Calculated properties

Task: estimate the r2SCAN result for Ru5Ni6Co in Immm.
Answer: magnetization M 0.8 Bohr magnetons per atom